Q: What does r²SCAN+rVV10 give for Sr4As [Pm-3m, No. 221]?
A: The permittivity at 633 nm (ε1) is 0.83 and the permittivity at 633 nm (ε2) is 6.2.